When C6H10Se6 (C2) (at 6 GPa) is calculated with rVV10, the hole mass (harmonic mean over directions) is 2.133 m_e.